Computed values

[PBEsol] Ga3AlSbP3 in Pm: cell volume V = 176.6 Å³, number of atoms in the cell = 8
[r2SCAN] Mg3Sc4O8 in R-3m: cell volume V (hexagonal axes) = 489.6 Å³, number of formula units Z = 3
[HSE06] LiLaTeF₂ in R3m: cell volume V (hexagonal axes) = 283.6 Å³, number of formula units Z = 3
[r2SCAN] CaMnHf₂Se₆ in R-3m: cell volume V (hexagonal axes) = 742.2 Å³, number of formula units Z = 3
[PBEsol] Mg₃Au₄Sn in Im-3m: cell volume V (16 atoms) = 290.2 Å³, volume per atom = 18.14 Å³
[MACE-MPA-0 (machine-learned potential)] orthorhombic-I hafnia in Pbca: cell volume V (24 atoms) = 281.8 Å³, volume per atom = 11.74 Å³
[r2SCAN] PtAl₂ (platinum dialuminide) in I4/mmm: cell volume V (Z = 2) = 89.96 Å³
[WC] K4CdP2 in R-3m: cell volume V (hexagonal axes) = 741.3 Å³, number of atoms in the cell = 21